CdZnBa4As4 (space group Cm) by rev-vdW-DF2 (remark: doubtful: it includes the strain energy of another functional's geometry) -> ΔEf -1.0 eV atom⁻¹
NiPdFe (space group I4mm) by HSE06 -> ΔEf -0.2 eV atom⁻¹
SrCuNiP2 (space group F222), F222 order by PET-OMat-S (machine-learned potential) -> ΔEf -0.7 eV atom⁻¹
PdFe6 (space group R-3) by r2SCAN -> ΔEf 0.0 eV atom⁻¹
SrCuMnS3 (space group P21/m) by r2SCAN -> ΔEf -1.2 eV atom⁻¹
Hf3C2N (space group P-3m1) by optPBE-vdW -> ΔEf -1.4 eV atom⁻¹
CaTaO2N (space group P21/c) by r2SCAN -> ΔEf -2.6 eV atom⁻¹
RhCoV2 (space group P4/mmm) by r2SCAN -> ΔEf -0.2 eV atom⁻¹
TaTiN (space group P3m1) by r2SCAN -> ΔEf -1.3 eV atom⁻¹
As2TlO4F (space group C2/m) by RPA@r2SCAN (remark: doubtful: it includes the strain energy of another functional's geometry) -> ΔEf -1.1 eV atom⁻¹
La2Na2AsCl5 (space group I4/mmm) by r2SCAN+rVV10 (remark: doubtful: it includes the strain energy of another functional's geometry) -> ΔEf -2.1 eV atom⁻¹
SnSi7 (space group Cmm2) by LDA (remark: doubtful: it includes the strain energy of another functional's geometry) -> ΔEf 0.2 eV atom⁻¹